r2SCAN+rVV10 run on Ge0.896Sn0.104Se [#62], random-alloy phase finished: mixing enthalpy ΔH_mix = 2.4 meV per atom, regular-solution interaction parameter = 0.051 eV per shared site, mass per unit volume = 5.40 g cm⁻³, excess volume relative to Vegard's law = 0.2 %
r2SCAN run on V3Si0.75Ga0.25 [#223], random-alloy phase finished: mixing enthalpy ΔH_mix = 5.3 meV per atom, regular-solution interaction parameter = 0.113 eV per shared site, net spin moment m_s = 0.00 μ_B/atom, mass per unit volume = 6.10 g cm⁻³, excess volume relative to Vegard's law = -0.5 %
r2SCAN+U run on MgV1.25Al0.75O4 [I41/a], random alloy finished: mixing enthalpy ΔH_mix = 11.3 meV per atom, mass per unit volume = 3.99 g cm⁻³
r2SCAN run on SrBiSbO6 [#162], random-alloy phase finished: mixing enthalpy ΔH_mix = 4.2 meV per atom, regular-solution interaction parameter = 0.076 eV per shared site, mass per unit volume = 6.21 g cm⁻³, excess volume relative to Vegard's law = 0.0 %
r2SCAN run on B0.969Ga0.031N [F-43m], random alloy finished: mixing enthalpy ΔH_mix = 47.4 meV per atom, regular-solution interaction parameter = 3.182 eV per shared site, mass per unit volume = 3.67 g cm⁻³, excess volume relative to Vegard's law = 0.2 %
r2SCAN run on Al2.5Co1.5C3 [#166], random-alloy phase (remark: One of its two starts of the spins gave no result, and may have been far lower, so its energies are only upper limits) finished: mixing enthalpy ΔH_mix = 209.7 meV per atom, regular-solution interaction parameter = 1.566 eV per shared site, mass per unit volume = 4.23 g cm⁻³, excess volume relative to Vegard's law = 2.1 %
r2SCAN run on Ti0.25Zr0.75 [#194], random-alloy phase finished: mixing enthalpy ΔH_mix = 40.0 meV per atom, regular-solution interaction parameter = 0.213 eV per shared site, mass per unit volume = 6.08 g cm⁻³, excess volume relative to Vegard's law = 0.5 %
r2SCAN+rVV10 run on Sb0.75Bi1.25Se3 [Pnma], random alloy finished: mixing enthalpy ΔH_mix = 0.2 meV per atom, regular-solution interaction parameter = 0.002 eV per shared site, mass per unit volume = 6.93 g cm⁻³, excess volume relative to Vegard's law = 0.2 %
r2SCAN run on Zr0.75Lu0.25Ge2 [Cmcm], random alloy finished: mixing enthalpy ΔH_mix = -7.9 meV per atom, regular-solution interaction parameter = -0.126 eV per shared site, mass per unit volume = 7.67 g cm⁻³, excess volume relative to Vegard's law = -0.5 %
r2SCAN run on MgSiP0.5As1.5 [#122], random-alloy phase finished: mixing enthalpy ΔH_mix = 3.2 meV per atom, regular-solution interaction parameter = 0.034 eV per shared site, mass per unit volume = 3.29 g cm⁻³, excess volume relative to Vegard's law = -0.1 %
r2SCAN run on CuAl0.233Sc0.767O2 [#166], random-alloy phase finished: mixing enthalpy ΔH_mix = 28.4 meV per atom, regular-solution interaction parameter = 0.635 eV per shared site, mass per unit volume = 4.70 g cm⁻³, excess volume relative to Vegard's law = 0.1 %
r2SCAN run on Mg0.375Zn0.625SiP2 [#122], random-alloy phase finished: mixing enthalpy ΔH_mix = 11.6 meV per atom, regular-solution interaction parameter = 0.197 eV per shared site, mass per unit volume = 2.96 g cm⁻³, excess volume relative to Vegard's law = 0.0 %
r2SCAN+U run on LaV0.375Sc0.625O3 [#62], random-alloy phase finished: mixing enthalpy ΔH_mix = 6.6 meV per atom, regular-solution interaction parameter = 0.141 eV per shared site, mass per unit volume = 6.03 g cm⁻³, excess volume relative to Vegard's law = 0.2 %
r2SCAN run on AlN0.933Sb0.067 [P63mc], random alloy finished: mixing enthalpy ΔH_mix = 195.5 meV per atom, regular-solution interaction parameter = 6.284 eV per shared site, mass per unit volume = 3.56 g cm⁻³, excess volume relative to Vegard's law = -0.5 %
r2SCAN+rVV10 run on Pb0.625Fe0.375S [#225], random-alloy phase (remark: The cell didn't keep the structure that is given, since its atoms moved up to 1.3 Å from their sites and it was strained by 6%, so its values are those of a distorted form) finished: mixing enthalpy ΔH_mix = 84.1 meV per atom, regular-solution interaction parameter = 0.717 eV per shared site, mass per unit volume = 6.45 g cm⁻³, excess volume relative to Vegard's law = 9.8 %
r2SCAN run on Y0.762Hf0.238NiAl [P-62m], random alloy finished: mixing enthalpy ΔH_mix = 14.6 meV per atom, regular-solution interaction parameter = 0.241 eV per shared site, mass per unit volume = 6.24 g cm⁻³, excess volume relative to Vegard's law = -0.2 %
r2SCAN run on LuV0.5P0.5O4 [#141], random-alloy phase finished: mixing enthalpy ΔH_mix = 4.0 meV per atom, regular-solution interaction parameter = 0.097 eV per shared site, mass per unit volume = 6.40 g cm⁻³, excess volume relative to Vegard's law = 0.1 %
r2SCAN+U run on Sr3V1.75Ti0.25O7 [#139], random-alloy phase finished: mixing enthalpy ΔH_mix = -8.7 meV per atom, regular-solution interaction parameter = -0.477 eV per shared site, net spin moment m_s = 0.00 μ_B/atom, mass per unit volume = 5.22 g cm⁻³, excess volume relative to Vegard's law = -0.2 %
r2SCAN+U run on CoPt0.75Sn0.25F6 [#148], random-alloy phase finished: mixing enthalpy ΔH_mix = 0.6 meV per atom, regular-solution interaction parameter = 0.027 eV per shared site, net spin moment m_s = 0.38 μ_B/atom, mass per unit volume = 5.76 g cm⁻³, excess volume relative to Vegard's law = -0.2 %
r2SCAN+U run on GdTi0.875Sc0.125O3 [#62], random-alloy phase finished: mixing enthalpy ΔH_mix = 1.6 meV per atom, regular-solution interaction parameter = 0.074 eV per shared site, net spin moment m_s = 1.22 μ_B/atom, mass per unit volume = 7.03 g cm⁻³, excess volume relative to Vegard's law = 0.0 %
r2SCAN run on Pt0.933Ag0.067S [#131], random-alloy phase finished: mixing enthalpy ΔH_mix = 5.8 meV per atom, regular-solution interaction parameter = 0.185 eV per shared site, mass per unit volume = 9.72 g cm⁻³, excess volume relative to Vegard's law = 0.0 %
r2SCAN run on Sr4Ir0.75Pd0.25O6 [#167], random-alloy phase finished: mixing enthalpy ΔH_mix = 0.2 meV per atom, regular-solution interaction parameter = 0.011 eV per shared site, net spin moment m_s = 0.07 μ_B/atom, mass per unit volume = 6.30 g cm⁻³, excess volume relative to Vegard's law = 0.0 %
r2SCAN run on Cu0.875Ag0.125GaSe2 [#122], random-alloy phase finished: mixing enthalpy ΔH_mix = 4.7 meV per atom, regular-solution interaction parameter = 0.171 eV per shared site, mass per unit volume = 5.55 g cm⁻³, excess volume relative to Vegard's law = 0.0 %
r2SCAN run on V1.5Nb0.5B3 [Cmcm], random alloy finished: mixing enthalpy ΔH_mix = 34.8 meV per atom, regular-solution interaction parameter = 0.465 eV per shared site, mass per unit volume = 5.90 g cm⁻³, excess volume relative to Vegard's law = 0.9 %
r2SCAN run on Al0.933Rh0.067P [F-43m], random alloy finished: mixing enthalpy ΔH_mix = 51.9 meV per atom, regular-solution interaction parameter = 1.668 eV per shared site, mass per unit volume = 2.57 g cm⁻³, excess volume relative to Vegard's law = 0.1 %
r2SCAN+rVV10 run on MgSe0.378S0.622 [#216], random-alloy phase finished: mixing enthalpy ΔH_mix = 5.4 meV per atom, regular-solution interaction parameter = 0.046 eV per shared site, mass per unit volume = 2.59 g cm⁻³, excess volume relative to Vegard's law = -0.1 %
r2SCAN run on Ti0.5V0.5Al3 [#139], random-alloy phase finished: mixing enthalpy ΔH_mix = 6.0 meV per atom, regular-solution interaction parameter = 0.095 eV per shared site, mass per unit volume = 3.60 g cm⁻³, excess volume relative to Vegard's law = 0.0 %
r2SCAN run on GdAl0.875Ga0.125O3 [#62], random-alloy phase finished: mixing enthalpy ΔH_mix = 3.2 meV per atom, regular-solution interaction parameter = 0.145 eV per shared site, net spin moment m_s = 0.00 μ_B/atom, mass per unit volume = 7.53 g cm⁻³, excess volume relative to Vegard's law = 0.1 %
r2SCAN run on Lu0.75Gd1.25O3 [#206], random-alloy phase finished: mixing enthalpy ΔH_mix = 9.2 meV per atom, regular-solution interaction parameter = 0.098 eV per shared site, mass per unit volume = 8.30 g cm⁻³, excess volume relative to Vegard's law = 0.0 %
r2SCAN run on LaAuGe0.5Sn0.5 [#186], random-alloy phase finished: mixing enthalpy ΔH_mix = 11.7 meV per atom, regular-solution interaction parameter = 0.140 eV per shared site, mass per unit volume = 9.47 g cm⁻³, excess volume relative to Vegard's law = 0.3 %